Calculated properties

## orthorhombic Pt$_{6}$NbTa in Pmm2, No. 25
DFT (PBEsol) results
cell volume V: 123.0 Å³
number of atoms in the cell: 8

## monoclinic AgCuBaO$_{2}$ in C2/c, No. 15
SevenNet-0 (machine-learned potential) results
cell volume V (Z = 4): 367.1 Å³

## Ni4CuAg2 in Cmcm
MACE-MPA-0 (machine-learned potential) results
cell volume V: 367.0 Å³
number of formula units Z: 4

## LaMgCu in Pmma
r2SCAN meta-GGA results
cell volume V: 435.4 Å³
number of formula units Z: 6

## trigonal ScGaCu$_{2}$O$_{4}$ in P$\bar{3}$m1, No. 164
LDA+U results
cell volume V (8 atoms): 91.74 Å³
volume per atom: 11.47 Å³

## VRh2Sn in I4/mmm
PET-OMat-S (machine-learned potential) results
cell volume V: 123.4 Å³
number of formula units Z: 2

## orthorhombic BiLa$_{3}$Cs$_{2}$Te$_{4}$ in Cmmm, No. 65
r2SCAN+rVV10 results
cell volume V (20 atoms): 820.0 Å³

## Gd2Au2Cd in P4/mbm
PBE+U results
cell volume V (10 atoms): 245.6 Å³
volume per atom: 24.56 Å³

## orthorhombic Ni$_{7}$Pd$_{3}$Fe$_{2}$ in Cmmm, No. 65
r2SCAN meta-GGA results
cell volume V (Z = 2): 288.2 Å³

## tetragonal ZnCdY$_{2}$As$_{2}$O$_{2}$ in P$\bar{4}$m2, No. 115
r2SCAN meta-GGA results
cell volume V: 145.0 Å³
number of formula units Z: 1
volume per atom: 18.13 Å³

## orthorhombic AlNi$_{3}$CuTi in Amm2, No. 38
EAM (force field) results
remark: doubtful: it relaxed to a cell whose proportions differ from the given one's by over 8%
cell volume V (12 atoms): 157.3 Å³

## TaNb2Mo5 in Fmmm
MACE-MPA-0 (machine-learned potential) results
cell volume V: 530.5 Å³
number of formula units Z: 4
volume per atom: 16.58 Å³

## tetragonal CuPd$_{5}$Mg$_{4}$ in P4/mmm, No. 123
MACE-MPA-0 (machine-learned potential) results
cell volume V: 155.2 Å³
number of atoms in the cell: 10

## NbNiAl2 in I-4m2
PET-OMat-S (machine-learned potential) results
cell volume V (Z = 2): 118.5 Å³
volume per atom: 14.81 Å³

## tetragonal SnAl$_{2}$S$_{4}$ in P4/n, No. 85
r2SCAN+rVV10 results
cell volume V (Z = 2): 317.2 Å³

## corundum-type In2O3 in R-3c
CHGNet 0.3.0 (machine-learned potential) results
cell volume V (hexagonal axes): 397.8 Å³
number of formula units Z: 6
volume per atom: 13.26 Å³

## MgZnO2 in Pmmn
PET-OMAD-S+D3(BJ) (machine-learned potential) results
cell volume V (8 atoms): 74.63 Å³

## SrNiIrCu in R3m
r2SCAN meta-GGA results
cell volume V (hexagonal axes, 12 atoms): 234.0 Å³

## RbLi2BiBr5Cl in P1
DFT (PBEsol) results
cell volume V (Z = 1): 331.7 Å³

## monoclinic MnHgTe$_{2}$ in Cm, No. 8
PBE+U results
cell volume V: 281.8 Å³
number of atoms in the cell: 8
volume per atom: 35.22 Å³

## Zn2HfO4 in Pbam
r2SCAN meta-GGA results
cell volume V: 163.9 Å³
number of atoms in the cell: 14

## hexagonal Al$_{2}$CuRu in P6$_{3}$mc, No. 186
HSE12s results
cell volume V: 114.8 Å³
number of formula units Z: 2

## orthorhombic NaBO$_{2}$ in Cmc2$_{1}$, No. 36
PET-OMat-S+D3(BJ) (machine-learned potential) results
remark: doubtful: it relaxed to a cell whose proportions differ from the given one's by over 8%
cell volume V: 203.7 Å³
number of atoms in the cell: 16

## In3Ga2AsSb4 in R3m
PBEsol+D3(BJ) results
cell volume V (hexagonal axes): 895.8 Å³
number of atoms in the cell: 30
volume per atom: 29.86 Å³